When tetragonal Ca$_{4}$RhAg (P4/mmm) is calculated with r2SCAN meta-GGA, the unit cell volume (6 atoms) is 178.1 Å³.
When cubic Lu$_{2}$Pb$_{2}$O$_{7}$ (Fd$\bar{3}$m) is calculated with DFT (PBEsol), the unit cell volume is 1178 Å³ and the number of formula units Z is 8.
When trigonal SnGe$_{3}$ (P3m1) is calculated with DFT (PBEsol), the unit cell volume is 102.7 Å³ and the number of formula units Z is 1.
When monoclinic Mg$_{2}$V$_{2}$I$_{3}$Br$_{5}$ (Cm) is calculated with rVV10 (remark: not the ground state), the unit cell volume is 702.3 Å³ and the number of atoms in the cell is 24.